Calculated properties

When HfSiO4 [I41/amd] is calculated with r2SCAN meta-GGA, the average linear thermal expansion coefficient at 1000 K is 4.4 ppm/°C and the average linear thermal expansion coefficient at 1300 K is 4.5 ppm/°C.
We ran r²SCAN+rVV10 on the cesium yttrium tin bromide CsYSnBr6 [#149] and found that its electron band mass is 2.00 m_0.
When NaPbP3O9 [P-1] is calculated with r²SCAN + spin-orbit coupling, the spin splitting ΔE_VB is 0.00 meV, the valence-band spin-splitting constant is 0.00 eV Å, the energy separation of the spin-split conduction bands is 0.00 meV and the conduction-band spin-splitting constant α is 0.00 eV Å.
We ran r2SCAN meta-GGA on the europium silver arsenide EuAgAs [#194] and found that its product of resistivity and electron mean free path along the least favourable axis is 303 ×10⁻¹⁶ Ω m² and its transport spin polarization is 100 %.
We ran revTPSS on diaspore (aluminium oxide hydroxide) [#62] and found that its elastic stiffness constant C33 is 250 GPa, its elastic stiffness constant C44 is 91.9 GPa and its elastic stiffness constant C66 is 122 GPa.
When intermetallic SrCo2Al5 [#71] is calculated with r2SCAN meta-GGA, the shear modulus G is 50.6 GPa, the E-modulus is 120 GPa, the Poisson's ratio ν is 0.18, the mass per unit volume is 4.04 g cm⁻³, the bulk modulus is 60.2 GPa and the universal anisotropy index (5G_V/G_R + K_V/K_R − 6) is 0.45.
We ran HSE06 hybrid DFT on Sr4Be4(PO4)4(OH)3F [#1] and found that its theoretical minimum direct band gap is 7.67 eV, its mass per unit volume is 3.52 g cm⁻³ and its decomposition energy ΔE_d (compound minus competing phases) is 4 meV/atom.
We ran r2SCAN meta-GGA on BaSnTeO6 [#163] (T/K = 600) and found that its phonon frequency at 50% of cumulative κ_lat (grain size 100 nm) is 69 1/cm and its phonon frequency at 90% of cumulative κ_lat (grain size 100 nm) is 250 1/cm.